- Nb3 S8 Se1 (C2/m): rVV10 cell volume 495.0 Å³, number of formula units Z 2, volume per atom 20.63 Å³
- 3R-WS2 (R3m): LDA cell volume (hexagonal axes) 154.6 Å³, number of formula units Z 3
- F5 Ta1 (I4/mmm): r2SCAN+rVV10 cell volume (12 atoms) 177.7 Å³
- Ba1 Ga4 Se7 (Pc): LAK cell volume 675.8 Å³, number of atoms in the cell 24
- Al2 In1 P2 Sb1 (I-4m2): r2SCAN cell volume 299.8 Å³, number of atoms in the cell 12
- O5 Ti2 Tl2 (C2/m): r2SCAN cell volume (18 atoms) 291.8 Å³
- C2 Nb1 Si1 (P63mc): PBEsol cell volume (8 atoms) 97.14 Å³
- Ga1 Mg2 Zn6 (P-3m1): r2SCAN cell volume 147.1 Å³, number of atoms in the cell 9
- Si2O(O2)3 (R-3m): r2SCAN cell volume (hexagonal axes, 27 atoms) 467.6 Å³
- B1 Be1 Ta1 (P42mc): r2SCAN cell volume (Z = 4) 118.4 Å³
- Br4 Cl1 I1 Zr2 (Pm): rVV10 cell volume 252.7 Å³, number of formula units Z 1
- Hf1 Te6 Ti1 Zr1 (P3m1): optB88-vdW cell volume (Z = 1) 275.6 Å³
- Ga1 In1 S3 (Cmc21): LDA cell volume (20 atoms) 427.5 Å³
- Mg2 O5 Sc2 (P-3): r2SCAN cell volume (27 atoms) 292.9 Å³
- N5 O1 Ti6 (C2/m): r2SCAN cell volume 229.2 Å³, number of atoms in the cell 24
- Sc2 Se2 Te1 (Immm): r2SCAN cell volume 270.5 Å³, number of formula units Z 2